When VTiHfSe6 in Cm (-3% [010] uniaxial strain) is calculated with PBEsol+DMFT, the coefficient of the T-linear term in the electronic heat capacity is 28.260 mJ/(mol K²). When Zn2CuPd4Y in R-3m is calculated with DFT-r2SCAN, the convex hull distance ΔE_hull is 94 meV atom⁻¹, the crystal binding energy relative to isolated atoms is 3.98 eV atom⁻¹, the total DOS at the Fermi energy is 0.42 per eV per atom, the bare electronic specific heat coefficient γ is 7.92 mJ/(mol K²) and the crystal density is 9.27 g/cm3. We ran r²SCAN+rVV10 on rock-salt strontium sulfide (SrS) in Fm-3m and found that its vib. entropy (50 K) is 6.0 J/(mol K), its vib. entropy (100 K) is 21.8 J/(mol K), its vib. entropy (200 K) is 48.6 J/(mol K), its vib. entropy (298 K) is 67.0 J/(mol K), its vib. entropy (600 K) is 100.8 J/(mol K) and its vib. entropy (1000 K) is 126.0 J/(mol K). Measurements on SrS (Fm-3m) find a standard entropy of 16.3 cal/(mol K) (298.15 K, low-temperature calorimetry). When Ga2Ir2Si in Pbcn is calculated with r²SCAN, harmonic, the first phonon band gap edge ratio from r2SCAN (upper/lower, 1 when there is no gap) is 1.1, the zero-point energy (ZPE) calculated with r2SCAN is 34.9 meV atom⁻¹ and the DFT (r2SCAN) vibrational entropy at T = 298 K is 159.5 J/(mol K).